Calculated properties

Crystal; Space group; Method; K0 [GPa]
IrZnGa; Fdd2; r2SCAN; 188